Simulation summary

Sn2SSe2Te [P3m1] / rVV10 / unit cell volume: 164.3 Å³ / number of atoms in the cell: 6
TlPbScCl6 [P-31c] / r²SCAN+rVV10 / unit cell volume: 552.4 Å³ / number of formula units Z: 2 / volume per atom: 30.69 Å³
monoclinic Cr₂O₅P [C2/c, #15] / HSE06 / unit cell volume: 356.8 Å³ / number of atoms in the cell: 32
monoclinic fergusonite lutetium orthoniobate / HSE06 / unit cell volume (Z = 4): 285.2 Å³
Nb2WB2 [P4/mbm] / PBE / unit cell volume: 123.5 Å³ / number of formula units Z: 2 / volume per atom: 12.35 Å³
cubic LaMn₃O₁₂Rh₄ [Im3̄, #204] / r²SCAN+U / unit cell volume (40 atoms): 427.2 Å³
cubic AlBaHfLaO₆ [F4̄3m, #216] / r2SCAN / unit cell volume (40 atoms): 505.6 Å³ / volume per atom: 12.64 Å³
wurtzite cadmium monosulfide [P6₃mc, #186] / PBEsol / unit cell volume: 99.27 Å³ / number of formula units Z: 2 / volume per atom: 24.82 Å³
triclinic Bi₂Hf₃Lu₂O₁₂ [P1̄, #2] / r2SCAN / unit cell volume: 255.5 Å³ / number of formula units Z: 1 / volume per atom: 13.45 Å³
TiMnCrO6 [P312] / SevenNet-l3i5 (machine-learned potential) (remark: not the ground state) / unit cell volume (Z = 1): 90.14 Å³ / volume per atom: 10.02 Å³
tetragonal CaCs₂F₄ [I4/mmm, #139] / r2SCAN / unit cell volume: 299.7 Å³ / number of atoms in the cell: 14
tetragonal LaTe₄Tl [P4/nbm, #125] / r2SCAN / unit cell volume: 430.4 Å³ / number of atoms in the cell: 12
monoclinic In₆N₃OS₂ [C2/m, #12] / PBEsol / unit cell volume: 379.1 Å³ / number of formula units Z: 2
orthorhombic AsPt₃V₁₂ [Pmmm, #47] / r2SCAN / unit cell volume (16 atoms): 217.0 Å³
hexagonal TeO₃ (tellurium(VI) oxide) [P6₃22, #182] / PBEsol / unit cell volume: 88.75 Å³ / number of formula units Z: 2 / volume per atom: 11.09 Å³
orthorhombic AsCsI₄ [Cmmm, #65] / r2SCAN / unit cell volume (Z = 2): 604.3 Å³ / volume per atom: 50.36 Å³